Calculated properties

Compound	Symmetry	Theory	Remark	Result
TiIr	P4/mmm	DFT-r2SCAN	-	magnetic moment 0.00 μB per formula unit
BeFe2Si	Fm-3m	DFT (LDA)	-	total spin moment 0.00 μB/formula unit
V3InGa2O9	P21	PBE+U	another spin order may be lower	total spin moment per formula unit 6.0 μB
HfTa2Se4S2	Pm	r2SCAN+rVV10	-	total spin moment per formula unit 0.00 μB
trigonal EuGeN2	P3m1, trigonal	DFT-PBEsol	another spin order may be lower	net moment per formula unit 6.70 μB
DySbTe3	R3m	r2SCAN+rVV10	4f moments left out	magnetic moment per formula unit 0.00 μB
triclinic Cr4Ti5Si3O20	P1, triclinic	r2SCAN+U	-	total spin moment per formula unit 0.00 μB
monoclinic Tl2Cu(SeO3)2	C2/m, monoclinic	r2SCAN+U+rVV10	-	total magnetic moment per formula unit 0.00 μB
SmRh3B2	P6/mmm	DFT-r2SCAN	4f moments left out	magnetic moment 0.00 μB per formula unit
orthorhombic CsKTeS2	Cmc21, orthorhombic	r2SCAN+rVV10	-	total magnetic moment per formula unit 0.00 μB
hexagonal V3PtC2	P63/mmc, hexagonal	DFT-r2SCAN	-	magnetic moment per formula unit 0.00 μB
rhombohedral NiCo2FeSe6	R3, rhombohedral	DFT-r2SCAN	-	magnetic moment per formula unit 3.03 μB
orthorhombic MgIr3	Imm2, orthorhombic	DFT-r2SCAN	-	net magnetic moment 0.00 μB per formula unit
TbMnMo5S8	P1	DFT-r2SCAN	4f moments left out	total magnetic moment per formula unit 0.00 μB
monoclinic HgPtV2O8	C2/m, monoclinic	DFT-r2SCAN	-	magnetic moment per formula unit 0.00 μB
Sr2Cu(BO3)2	P21/c	DFT-r2SCAN	the magnetic order is undecided	total magnetic moment per formula unit 1.00 μB
orthorhombic Ge4Ir2S5	Cmc21, orthorhombic	DFT-r2SCAN	-	net moment 0.00 μB/formula unit
MnFeCoSi	F-43m	BEEF-vdW	-	magnetic moment 4.00 μB per formula unit
tetragonal Cs2CaCl4	I4/mmm, tetragonal	r2SCAN+rVV10	-	total spin moment per formula unit 0.00 μB
orthorhombic Mn3CoSb5	Cmc21, orthorhombic	r2SCAN+rVV10	the magnetic order is undecided	net moment 0.00 μB per formula unit
orthorhombic MnHg2O3	Pmmn, orthorhombic	DFT-r2SCAN	-	total spin moment per formula unit 0.00 μB
orthorhombic Sn3NbTe5	Cmcm, orthorhombic	r2SCAN+rVV10	-	total spin moment 0.00 μB per formula unit
Na3Cr3TiO8	R-3m	r2SCAN+U	-	net moment per formula unit 0.00 μB
pyrochlore Y2Mn2O7	-	r2SCAN+U	-	total magnetic moment 6.00 μB/formula unit